[r²SCAN] La8 S1 Se1 Te4 W2 in C2/m, on the lattice of La8Sb2Te4SeS: bulk modulus = 49 GPa
[PET-OMAD-S (machine-learned potential)] Cd3 Se2 Te2 Zn1 in Pm, P1 order with 58% unlike pairs: bulk modulus = 47 GPa
[r²SCAN] Dy2 In1 Si2 in Pbam: bulk modulus = 80 GPa
[r²SCAN] LaCuZn2Ga in Imm2: bulk modulus = 83 GPa
[r²SCAN+U] Ba3 Co2 O8 in R-3m: bulk modulus = 78 GPa
[r²SCAN+rVV10] LaYSbTe in R3m: bulk modulus = 62 GPa
[PBEsol] Al3 Ga1 Mg2 O8 in Cm: bulk modulus = 202 GPa
[r²SCAN] Nd4Au5Zn3 in Pm: bulk modulus = 83 GPa
[r²SCAN] Co1 Cu6 Pt1 in P-6m2, on the lattice of CoPtNi6: bulk modulus = 242 GPa
[r²SCAN] Cr8 Ga1 Ta3 in P3m1: bulk modulus = 244 GPa
[r²SCAN] Ag2 Au1 Mg8 in C2/m: bulk modulus = 52 GPa
[r²SCAN] B1 Pd1 Rh1 in Fdd2: bulk modulus = 237 GPa